DFT results

BaSrAg [I4mm]
functional: r²SCAN
site moments (Sr): 0.04 μB

triclinic US4I [P-1, #2]
functional: r²SCAN+rVV10
site moments (U): 1.32 μB
site moments (I): -0.08 μB

Fe2C [P-31m]
functional: r²SCAN
site moments (Fe): 1.99 μB

cubic PuLiFr2Br6 [Fm-3m, #225]
functional: r²SCAN+U
site moments (Pu): 4.80 μB

tetragonal Ir4Ru4Co [I4/mmm, #139]
functional: r²SCAN
site moments (Co): 1.62 μB
site moments (Ru): -0.03 μB
site moments (Ir): -0.08 μB

trigonal Fe5Si [P-3m1, #164]
functional: r²SCAN
site moments (Si): -0.10 μB

monoclinic PaMn2Se6 [C2/m, #12]
functional: r²SCAN+rVV10
site moments (Mn): 3.62 μB
site moments (Pa): 0.19 μB

rhombohedral La2CoMnO6 (lanthanum cobalt manganese oxide) [R-3, #148]
functional: r²SCAN+U
site moments (Co): 2.52 μB
site moments (Mn): 2.76 μB

La8CuMn7O24 [P4/mmm]
functional: r²SCAN+U
site moments (Cu): -0.53 μB

rhombohedral PaSc3Rb3S8 [R-3m, #166]
functional: r²SCAN+rVV10
site moments (Pa): 0.86 μB

cubic Ni4MgSr [F-43m, #216]
functional: r²SCAN
site moments (Ni): 0.42 μB

tetragonal In3Fe [P4_2/mnm, #136]
functional: r²SCAN
site moments (Fe): 2.36 μB

Y2Ga [Pnma]
functional: r²SCAN
site moments (Ga): -0.07 μB

monoclinic AuNiSr3 [C2/m, #12]
functional: r²SCAN
site moments (Ni): 0.22 μB

rhombohedral RhCo2CsCl8 [R-3, #148]
functional: r²SCAN+U+rVV10
site moments (Co): 2.55 μB
site moments (Rh): 0.04 μB

triclinic Pd2HgCsF8 [P-1, #2]
functional: r²SCAN
site moments (Pd): 0.30 μB

tetragonal AgPt3Fe2 [P4/mmm, #123]
functional: r²SCAN
site moments (Fe): 3.34 μB

monoclinic Rh2TiP12 [C2/c, #15]
functional: r²SCAN
site moments (Ti): 0.38 μB

CsPu(AsO4)2 [P-3]
functional: r²SCAN+U
site moments (Pu): 2.82 μB

MgFeCo [Imma]
functional: r²SCAN
site moments (Mg): -0.13 μB
site moments (Fe): 2.82 μB
site moments (Co): 1.83 μB

tetragonal IrBa3O7 [P4/mbm, #127]
functional: r²SCAN
site moments (Ir): 0.43 μB

rhombohedral PuNa2RbI6 [R3, #146]
functional: r²SCAN+U
site moments (Pu): 4.93 μB

triclinic C18H22CuN4O6 [P-1, #2]
functional: r²SCAN+rVV10
site moments (Cu): 0.64 μB

VFeZn2 [I4/mmm]
functional: r²SCAN
site moments (V): -1.37 μB
site moments (Fe): 2.59 μB